Q: What does r2SCAN give for the (110) face of RhSn₂ [I4/mcm, tetragonal] (Sn termination above 2 Rh and, on the other side, 2 Sn termination above Sn)?
A: The surface energy averaged over both terminations is 0.87 J/m² and the average of the principal surface stresses (mean of both faces, tension positive) is 1.5 N/m.

Q: What does HSE06 give for a substitutional W impurity at the Zr site (WZr) in amorphous zirconium-silicon-oxygen (16.7 at.% Zr, 16.7 at.% Si and 66.7 at.% O) (remark: this method missed its lab check; a learned potential made the glass)?
A: The standard deviation over sites of the vertical charge transition level above the VBM, charge +2 to +1 is 0.49 eV, the standard deviation over sites of the vertical charge transition level above the VBM, charge +1 to +2 is 0.38 eV, the standard deviation over sites of the vertical charge transition level above the VBM, charge +1 to 0 is 0.30 eV, the standard deviation over sites of the vertical charge transition level above the VBM, charge 0 to +1 is 0.24 eV and the standard deviation over sites of the vertical charge transition level above the VBM, charge -1 to 0 is 0.60 eV.